Simulation summary

Task: estimate the r2SCAN+rVV10 result for LiBeAs (P4/nmm).
Answer: net moment 0.00 μB/atom

Task: estimate the r²SCAN result for Zn$_2$Hg$_2$S$_3$Se (Pmm2) (-0.8% strain applied along the [100] axis).
Answer: calculated band gap 0.71 eV

Q: What does PBE+D3(BJ) give for a two-dimensional (2D) nanosheet of GeSSe (P3m1) (4L)?
A: The cleavage energy is 0.39 J/m2.

Q: What does r²SCAN give for Ti3SnC (Pm-3m)?
A: The density is 6.02 g/cm³, the cohesive energy is 5.63 eV/atom and the states at Fermi level is 0.88 per eV per atom.

Q: What does HSE give for GaCl (C2/m)?
A: The calculated band gap is 1.26 eV.

Q: What does r2SCAN+U+rVV10 give for Cs3Co2Cl9 (P-3m1)?
A: The largest atomic moment is 2.31 μB, the magnetisation is 0.13 T, the size of the spin polarisation at Fermi level is 100 % and the lead of parallel spins over the best other order is 6 meV per magnetic atom.

Task: estimate the r²SCAN result for BaCuGa (P-6m2).
Answer: energy of formation -0.23 eV/atom

Q: What does r²SCAN give for LiYb2Pt2 (Immm)?
A: The density is 12.27 g/cm³, the energy above competing phases is -11 meV/atom, the cohesive energy is 4.41 eV/atom and the states at Fermi level is 1.77 per eV per atom.

Task: estimate the r2SCAN+rVV10 result for I$_3$Br$_2$Cl (Cmcm).
Answer: density 4.48 g/cm³, energy above competing phases 7 meV/atom and cohesive energy 1.56 eV/atom

Task: estimate the GGA-PBE result for LiMnNiSn (F-43m).
Answer: energy of formation -0.07 eV/atom

Q: What does a learned potential, Reuss's bound at 300 K, on a structure that the potential relaxed and DFT didn't give for Li$_3$In (Fm-3m)?
A: The Reuss bulk modulus at 300 K by a learned potential is 22.6 GPa.

Task: estimate the r2SCAN result for CuGaO$_2$–CuScO$_2$ alloy (35% CuScO$_2$) doped with Na to 10^17.7 cm⁻³, grown at 650 °C, anion share 0.5, copper share 0.6 and a hydrogen partial pressure of 10^0 bar, with a post-growth anneal at 500 °C (remark: hydrogen from H2 or its compound with the anion, whichever gives it the lower chemical potential).
Answer: log10 of the compensating charge per cm³ 12.9